Computed values

crystal, space group, case, functional, lowest q = 0 optical phonon frequency ν_opt (minus sign if imaginary) [1/cm]
SnHg₂Te₂Se₂, #3, 6 GPa, PBEsol, 20.21
ordered W₀.₂₅Mo₀.₇₅Te₂, #44, +1.5% biaxial strain parallel to (010), r2SCAN+rVV10, 22.90
HgCd₄S₄Te, #44, -1% biaxial strain parallel to (001), PET-OMat-S (machine-learned potential), 26.41
chalcopyrite TlCuTe₂, -, "-1.5% equibiaxial strain in (001), other strain components zero", PET-MAD-S 1.6 (machine-learned potential), 40.86